First-principles data

LAK gives Cr2MnTi (No. 216) a volume of the conventional unit cell (16 atoms) of 201.2 Å³.

r²SCAN gives HfGeO4 (Cmmm) a volume of the conventional unit cell (12 atoms) of 131.4 Å³.

GGA-PBEsol predicts that Br3CdCl3RbY (No. 1) has a volume of the conventional unit cell of 309.0 Å³ and a number of atoms in the cell of 9.

r²SCAN gives AlCoLu (No. 62) a volume of the conventional unit cell of 199.6 Å³ and a number of atoms in the cell of 12.

r²SCAN predicts that YLuSi2O7 (C2) has a volume of the conventional unit cell of 281.0 Å³ and a number of formula units Z of 2.

r²SCAN gives Cd2EuPd2 (No. 139) a volume of the conventional unit cell of 220.4 Å³, a number of atoms in the cell of 10 and a volume per atom of 22.04 Å³.

r2SCAN+U+rVV10 gives Cl6HgW (No. 12) a volume of the conventional unit cell (16 atoms) of 419.8 Å³.

r2SCAN+rVV10 gives K2O3Sn2 (No. 199) a volume of the conventional unit cell (Z = 4) of 567.3 Å³ and a volume per atom of 20.26 Å³.

r²SCAN gives Hf2Si3As (Amm2) a volume of the conventional unit cell (Z = 2) of 202.8 Å³.

GGA-PBE predicts that Pd5Rb (No. 191) has a volume of the conventional unit cell of 118.5 Å³ and a number of atoms in the cell of 6.

GGA-PBEsol predicts that CdSe6Zn5 (No. 160) has a volume of the conventional unit cell (hexagonal axes) of 837.1 Å³ and a number of atoms in the cell of 36.

rSCAN predicts that antiperovskite CSnY3 has a volume of the conventional unit cell (5 atoms) of 116.2 Å³.

SevenNet-0 (machine-learned potential) gives Cs2S4SnTh (No. 10) a volume of the conventional unit cell of 260.3 Å³ and a number of formula units Z of 1.

optB88-vdW predicts that CaH6IrNa (No. 131) has a volume of the conventional unit cell of 185.7 Å³ and a number of formula units Z of 2.

r²SCAN gives N5TaY4 (No. 12) a volume of the conventional unit cell of 269.8 Å³ and a number of formula units Z of 2.

r2SCAN+rVV10 predicts that aluminum arsenite (No. 182) has a volume of the conventional unit cell of 246.4 Å³ and a number of atoms in the cell of 20.